{"compound": "TiRhCuGa", "space_group": "F-43m", "method": "r²SCAN", "energy above hull [meV/atom]": 60, "cohesive energy [eV/atom]": 4.77, "states at Fermi level [per eV per atom]": 0.75, "unenhanced Sommerfeld coefficient [mJ/(mol K²)]": 7.04, "density [g/cm³]": 8.55}
{"compound": "LaNi2PtB", "space_group": "Imma", "method": "r²SCAN", "energy above hull [meV/atom]": 43, "cohesive energy [eV/atom]": 5.69, "states at Fermi level [per eV per atom]": 0.51, "unenhanced Sommerfeld coefficient [mJ/(mol K²)]": 6.05, "density [g/cm³]": 9.80, "formation energy with spin-orbit coupling [eV/atom]": -0.666}
{"compound": "intermetallic AgAu14Bi", "space_group": "P4/mmm", "method": "r²SCAN", "energy above hull [meV/atom]": 44, "cohesive energy [eV/atom]": 3.29, "states at Fermi level [per eV per atom]": 0.31, "unenhanced Sommerfeld coefficient [mJ/(mol K²)]": 11.7, "density [g/cm³]": 17.49, "formation energy with spin-orbit coupling [eV/atom]": 0.049}
{"compound": "intermetallic TiRhIr2Al4", "space_group": "R-3m", "method": "r²SCAN", "energy above hull [meV/atom]": 94, "cohesive energy [eV/atom]": 5.75, "states at Fermi level [per eV per atom]": 0.41, "unenhanced Sommerfeld coefficient [mJ/(mol K²)]": 7.76, "density [g/cm³]": 9.58, "formation energy with spin-orbit coupling [eV/atom]": -0.901}
{"compound": "SrPtGe3", "space_group": "I4mm", "method": "r²SCAN", "energy above hull [meV/atom]": 0.0, "cohesive energy [eV/atom]": 4.48, "states at Fermi level [per eV per atom]": 0.30, "unenhanced Sommerfeld coefficient [mJ/(mol K²)]": 3.50, "density [g/cm³]": 8.07, "formation energy with spin-orbit coupling [eV/atom]": -0.651}
{"compound": "Nb5Si3P", "space_group": "P63/mcm", "method": "r²SCAN", "energy above hull [meV/atom]": 100, "cohesive energy [eV/atom]": 6.20, "states at Fermi level [per eV per atom]": 0.57, "unenhanced Sommerfeld coefficient [mJ/(mol K²)]": 12.15, "density [g/cm³]": 6.86}
{"compound": "TiNbN2 (titanium niobium nitride)", "space_group": "P4/mmm", "method": "r²SCAN", "energy above hull [meV/atom]": 119, "cohesive energy [eV/atom]": 6.69, "states at Fermi level [per eV per atom]": 0.44, "unenhanced Sommerfeld coefficient [mJ/(mol K²)]": 4.12, "density [g/cm³]": 6.90}
{"compound": "RbAgPuSe2S", "space_group": "P21/m", "method": "r²SCAN+rVV10", "energy above hull [meV/atom]": 17, "cohesive energy [eV/atom]": 4.02, "states at Fermi level [per eV per atom]": 0.24, "unenhanced Sommerfeld coefficient [mJ/(mol K²)]": 3.36, "density [g/cm³]": 6.19, "formation energy with spin-orbit coupling [eV/atom]": -1.337}